DFT results

La7Ir2Sn2 (#44) | r2SCAN | formation energy from the elements -0.71 eV per atom
HfNb2Mn3 (#123) | PBEsol | formation energy from the elements -0.17 eV per atom
Sr3CaPd8 (R3m) | r2SCAN | formation energy from the elements -0.67 eV per atom
TiVCP (#187) | r2SCAN | formation energy from the elements -0.97 eV per atom
GePN3 (#4) | r2SCAN | formation energy from the elements -0.28 eV per atom
Sr3GeS4 (Pmn21) | r2SCAN+rVV10 | formation energy from the elements -1.91 eV per atom
TaCoNiGa (F-43m) | HSE06 (remark: doubtful: a missing or small moment may come from starting with too little spin, or none) | formation energy from the elements -0.18 eV per atom
FePd8Au3 (#2) | r2SCAN | formation energy from the elements -0.10 eV per atom
CsWAsO6 (#46) | r2SCAN | formation energy from the elements -1.98 eV per atom
C16H13N3O4 (#2) | r2SCAN+rVV10 | formation energy from the elements -0.12 eV per atom
LaAuIn5 (#123) | PBEsol | formation energy from the elements -0.39 eV per atom
InGaBi (#11) | r2SCAN+rVV10 | formation energy from the elements 0.07 eV per atom
TiV7 (#229) | r2SCAN | formation energy from the elements 0.02 eV per atom
Sc3AsSe2 (#71) | r2SCAN | formation energy from the elements -1.78 eV per atom
Y2NiZn (#38) | r2SCAN | formation energy from the elements -0.34 eV per atom
Ta10PdPt (#12) | PBEsol | formation energy from the elements -0.17 eV per atom